DFT results

With DFT (r2SCAN), we obtain for the (101) surface of FePdTeO6 (P42nm) (ending in O over FeO and, on the other side, ending in O over Te, O and O) a mean surface energy of 1.14 J/m², a filled surface states above valence top of 0.38 eV and a mean tensile surface stress averaged over directions of 0.1 N/m. Calculations on the (110) surface of eta-Nb3Fe3N (Fd-3m) (ending in half a plane of Fe over 2 Nb and, on the other side, ending in half a plane of Fe over Nb2Fe3N) with DFT (r2SCAN) yield a mean surface energy of 2.65 J/m² and a mean tensile surface stress averaged over directions of 1.9 N/m. Calculations on the (011) surface of Ir4ZnB3 (Pmmm) (ending in Zn over Ir, B, Ir and B and, on the other side, ending in Ir over B, Ir, B, Ir and B) with DFT (r2SCAN) yield a mean surface energy of 2.51 J/m² and a mean tensile surface stress averaged over directions of 1.0 N/m. With DFT (r2SCAN), we obtain for a (111) slab of ordered CoGa0.5Al0.5 (Fm-3m) (a half-occupied layer of Co termination above Al and, on the other side, a half-occupied layer of Co termination above Ga) a mean surface energy of 2.23 J/m² and a mean tensile surface stress averaged over directions of 2.9 N/m. With DFT (r2SCAN), we obtain for the (010) surface of ScRhO3 (P21/c) (ending in half a plane of O over O and 2 Rh and, on the other side, ending in half a plane of O over Sc2O2) a mean surface energy of 2.00 J/m² and a mean tensile surface stress averaged over directions of 2.0 N/m. With r2SCAN+rVV10, we obtain for a (101) slab of ZnBeTe2 (I-42d) (a half-occupied layer of Te termination above Zn) a mean surface energy of 0.78 J/m², a filled surface states above valence top of 0.60 eV, an empty surface states below conduction bottom of 0.33 eV and a mean tensile surface stress averaged over directions of 0.2 N/m. Calculations on the (100) surface of MoZn6 (Fm-3m) (ending in 4 Zn over MoZn2 and, on the other side, ending in MoZn2 over 4 Zn) with DFT (r2SCAN) yield a mean surface energy of 1.60 J/m² and a mean tensile surface stress averaged over directions of 0.9 N/m. Calculations on a (001) slab of Zr4BN2 (Cmcm) (ZrB termination above Zr and, on the other side, Zr termination above N) with DFT (r2SCAN) yield a mean surface energy of 2.12 J/m² and a mean tensile surface stress averaged over directions of 1.0 N/m. With DFT (r2SCAN), we obtain for a (10-11) slab of Hf3NbC2N2 (R-3m) (Nb termination above N and, on the other side, N termination above Hf) a mean surface energy of 3.13 J/m² and a mean tensile surface stress averaged over directions of -1.2 N/m. With DFT (r2SCAN), we obtain for a (100) slab of ZrCu4Ag (F-43m) (Ag termination above 2 Cu and, on the other side, 2 Cu termination above Zr) a mean surface energy of 1.78 J/m² and a mean tensile surface stress averaged over directions of 1.8 N/m. Calculations on the (11-20) surface of PKU-5 (Al4B6O15) (ending in B over O and, on the other side, ending in O over B) with DFT (r2SCAN) yield a mean surface energy of 1.47 J/m², a filled surface states above valence top of 1.58 eV, an empty surface states below conduction bottom of 0.78 eV and a mean tensile surface stress averaged over directions of -0.6 N/m. With DFT (r2SCAN), we obtain for a (11-20) slab of SrGe7P12 (R-3) (Ge termination above P and, on the other side, P termination above P and SrGe) a mean surface energy of 0.68 J/m², an empty surface states below conduction bottom of 0.58 eV and a mean tensile surface stress averaged over directions of 1.0 N/m.